| Compound | Symmetry | Functional | Result |
|---|---|---|---|
| PrMoO4Cl | P21/c | DFT-r2SCAN | volume per atom 16 A^3/atom |
| olivine LiFeAsO4 | Pnma | r2SCAN+U | calculated energy gap 2.1 eV |
| FeV2Se4 | C2/m | DFT-r2SCAN | Fe 3d contribution to N(EF) in states per eV per Fe atom 0.34; V 3d contribution to N(EF) in states per eV per V atom 0.32; Se 4p contribution to N(EF) in states per eV per Se atom 0.069 |
| 1T-IrTe2 | - | DFT-r2SCAN | Eliashberg coupling constant λ 0.91; Σλ_ν/λ for the three lowest phonon branches (ν = 1–3) 66 %; superconducting transition temperature 5.0 K; Tc^aniso 5.1 K; McMillan Tc 5.3 K; Allen–Dynes Tc 5.6 K |